[r²SCAN+rVV10] C16H19NO4 (P2_1, #4): convex hull distance ΔE_hull = 224 meV atom⁻¹, cohesive energy (E_coh) = 4.80 eV per atom, density = 1.35 g/cm³